W3ZrS6Te2 (space group Imm2, orthorhombic), +1% uniaxial strain parallel to [001] | r²SCAN+D3(BJ) | average DOS within approximately ±0.4 eV of the Fermi level 0.366 states/eV per atom | E(ε) − E(0) 1.055 meV atom⁻¹ | σ (uniaxial, tension positive) 1.659 GPa
VO2(R), Mo on the vanadium site, 1 out of 8 | hybrid DFT (HSE06) (remark: doubtful: the cells may be in different spin or electronic states, so their differences needn't come from the stated change) | average DOS within approximately ±0.4 eV of the Fermi level 0.008 states/eV per atom
HfZrTa4Mo2C6 (space group Pm), +1.5% biaxial strain in the (010) plane | DFT-PBEsol | average DOS within approximately ±0.4 eV of the Fermi level 0.333 states/eV per atom | E(ε) − E(0) 9.411 meV atom⁻¹ | average in-plane stress (tensile positive) 8.107 GPa
Nb3AlC2N2 (space group P3m1), neutral Nb vacancy (next to 4 C), 32-atom cell | LAK | average DOS within approximately ±0.4 eV of the Fermi level 0.381 states/eV per atom
Sr2W3O8 (space group C2/m), -3.6% biaxial strain in the (010) plane, other dimensions held | DFT-PBEsol | average DOS within approximately ±0.4 eV of the Fermi level 0.117 states/eV per atom | E(ε) − E(0) 43.87 meV atom⁻¹ | average in-plane stress (tensile positive) -15.67 GPa
NbSnS2Se2 (space group P-3m1) | HISS | average DOS within approximately ±0.4 eV of the Fermi level 0.241 states/eV per atom
Ti3Mo2Si3C8 (space group P3m1, trigonal) | BEEF-vdW | average DOS within approximately ±0.4 eV of the Fermi level 0.362 states/eV per atom
Ca3Au2Zn2Sb4 (space group P-3m1, trigonal), +2.4% (0001) biaxial strain | optB88-vdW | average DOS within approximately ±0.4 eV of the Fermi level 0.101 states/eV per atom
Ba2Zn7Al (space group P-4m2, tetragonal), Au on the Zn site (site 4 of 5), 7.14% Au-doped | r²SCAN+SOC (remark: doubtful: this method may have relaxed the cell to another structure than the given one) | average DOS within approximately ±0.4 eV of the Fermi level 0.539 states/eV per atom
Sc3Cu2Zn (space group P-3m1, trigonal), neutral antisite Zn on the Cu sublattice (site 1 of 3), 36 atoms per supercell | DFT (r2SCAN) | average DOS within approximately ±0.4 eV of the Fermi level 0.732 states/eV per atom
Sr3Hf3Sb2P4 (space group P-1) | r²SCAN+SOC | average DOS within approximately ±0.4 eV of the Fermi level 0.166 states/eV per atom
IrIn2BiO8 (space group Cmmm, orthorhombic), +1.6% (001) biaxial strain, out-of-plane dimension fixed | DFT-PBEsol | average DOS within approximately ±0.4 eV of the Fermi level 0.292 states/eV per atom | spin polarisation near the Fermi level 10.64 % | maximum atom-resolved spin moment 0.808 μ_B | E(ε) − E(0) 5.825 meV atom⁻¹ | average in-plane stress (tensile positive) 4.847 GPa